| compound | symmetry | functional | result |
|---|---|---|---|
| cubic Ti3Sb | - | GGA-PBE | unit cell volume 142.2 Å³; number of atoms in the cell 8; volume per atom 17.77 Å³ |
| ilmenite-type lithium metaniobate | - | rev-vdW-DF2 | unit cell volume (hexagonal axes, 30 atoms) 335.4 Å³ |
| Rb2MoCl4Br2 | I4/mmm | HISS | unit cell volume (18 atoms) 557.3 Å³ |
| MgTlSb | P-62m, no. 189 | r²SCAN | unit cell volume (Z = 3) 255.9 Å³ |
| CuIn5S8 | F-43m, no. 216 | r²SCAN | unit cell volume 1235 Å³; number of atoms in the cell 56 |
| dhcp aluminium | P6_3/mmc, no. 194 | SevenNet-0 (machine-learned potential) | unit cell volume 65.83 Å³; number of atoms in the cell 4; volume per atom 16.46 Å³ |
| GaAlN2 | R-3m | DFT-LDA | unit cell volume (hexagonal axes, 12 atoms) 103.8 Å³ |
| Ca2MgSnN | P4/mmm, no. 123 | TM | unit cell volume (5 atoms) 104.3 Å³; volume per atom 20.86 Å³ |
| Hf2SnS5Se | P3m1, no. 156 | rev-vdW-DF2 | unit cell volume 205.1 Å³; number of atoms in the cell 9 |
| NbCuAu3As3 | Cm, no. 8 | r2SCAN+rVV10 | unit cell volume 2851 Å³; number of atoms in the cell 160 |
| ZrTi3Ge4Si4 | C2, no. 5 | r²SCAN | unit cell volume 373.5 Å³; number of atoms in the cell 24; volume per atom 15.56 Å³ |
| dipotassium sulfite (K2SO3) | P-3m1, no. 164 | r2SCAN+rVV10 | unit cell volume (Z = 2) 207.6 Å³; volume per atom 17.30 Å³ |